DFT results

When Mn2Co2SiGe [P-6m2] is calculated with MACE-MPA-0 (machine-learned potential), the conventional cell volume is 71.76 Å³ and the number of formula units Z is 1.
When C13H11Cl2N3O3 [P21] is calculated with r²SCAN+rVV10, the conventional cell volume is 649.0 Å³ and the number of formula units Z is 2.
When Li4AuCl5 [P2/c] is calculated with r²SCANh, the conventional cell volume is 365.8 Å³ and the number of atoms in the cell is 20.
We ran r²SCAN on Hf2VMn3 [P6_3/mmc] and found that its conventional cell volume (12 atoms) is 187.1 Å³.
When CaIrRuSn2 [I-4m2] is calculated with vdW-DF3-opt1, the conventional cell volume (10 atoms) is 214.1 Å³.
When Ca2PtO4 [Cmmm] is calculated with MACE-MPA-0 (machine-learned potential), the conventional cell volume (14 atoms) is 204.4 Å³.
When Sr2Ta2O7 [C2/m] is calculated with SevenNet-0 (machine-learned potential), the conventional cell volume is 402.7 Å³ and the number of formula units Z is 2.
When In [R-3m] is calculated with GGA-PBE, the conventional cell volume (hexagonal axes) is 82.60 Å³, the number of atoms in the cell is 3 and the volume per atom is 27.53 Å³.
When CuAl [P6_3/mmc] is calculated with PW91, the conventional cell volume is 55.46 Å³, the number of atoms in the cell is 4 and the volume per atom is 13.86 Å³.
We ran r²SCAN+rVV10 on Cs3GeAsSe5 [P21/c] and found that its conventional cell volume (40 atoms) is 1404 Å³.
When Y6As2TeSe3 [C2/m] is calculated with r²SCAN+rVV10, the conventional cell volume is 596.2 Å³ and the number of formula units Z is 2.
We ran r²SCAN on TbTaC2 [R-3m] and found that its conventional cell volume (hexagonal axes) is 159.1 Å³ and its number of formula units Z is 3.
When LaSn [Pm-3m] is calculated with r²SCAN, the conventional cell volume is 62.62 Å³ and the number of atoms in the cell is 2.
We ran r²SCAN+U+rVV10 on CoThCl6 [P42/mcm] and found that its conventional cell volume (16 atoms) is 510.7 Å³.
When Sr2ZrSnO6 [Amm2] is calculated with GGA-PBEsol, the conventional cell volume is 275.8 Å³ and the number of atoms in the cell is 20.
We ran r²SCAN-L on 1T-PdSe2 and found that its conventional cell volume is 62.76 Å³ and its number of atoms in the cell is 3.
When WN [Pnma] is calculated with r²SCAN, the conventional cell volume is 81.33 Å³ and the number of formula units Z is 4.
We ran r²SCAN+rVV10 on RbGeBr3 [P2_13] and found that its conventional cell volume is 765.0 Å³ and its number of atoms in the cell is 20.
We ran GGA-PBE on ErHf2B6 [P6/mmm] and found that its conventional cell volume (Z = 1) is 94.32 Å³ and its volume per atom is 10.48 Å³.
We ran MACE-MPA-0 (machine-learned potential) on Ti3CN2 [P-3m1] and found that its conventional cell volume is 58.53 Å³ and its number of formula units Z is 1.
When Ga2TeSe2 [I41md] is calculated with r²SCAN+rVV10, the conventional cell volume is 566.6 Å³ and the number of atoms in the cell is 20.
We ran SevenNet-l3i5 (machine-learned potential) on Ca2TeSO8 [P-4m2] and found that its conventional cell volume (12 atoms) is 352.6 Å³ and its volume per atom is 29.38 Å³.
We ran r²SCAN on YbRu2Ge2 [I4/mmm] and found that its conventional cell volume (10 atoms) is 177.0 Å³.
We ran r²SCAN on Zn5S3Se2 [Immm] and found that its conventional cell volume is 344.9 Å³ and its number of formula units Z is 2.